DFT results

SnCo4Sc8Sb3 (No. 8) / r²SCAN / E_f -0.58 eV/atom
Ir4Ta4NaBa3 (No. 107) / r²SCAN / average DOS within approximately ±0.4 eV of the Fermi level 0.765 states/eV per atom
SnZr5Si2 (No. 140) / r²SCAN / real part of the dielectric constant at a wavelength of 633 nm 4.2 / imaginary part of the dielectric function at 633 nm 17
GaNi4Sc5 (No. 123) / r²SCAN / shear modulus μ 48.0 GPa / tensile modulus 126 GPa / negative ratio of transverse to axial strain 0.31 / mass density 5.43 g/cm³ / bulk modulus −V(∂P/∂V) 109 GPa / universal anisotropy index (5G_V/G_R + K_V/K_R − 6) 0.18